First-principles data

WGe<sub>2</sub> [Cmcm, #63]
functional: PBEsol
cell volume V: 182.6 Å³
number of atoms in the cell: 12
volume per atom: 15.22 Å³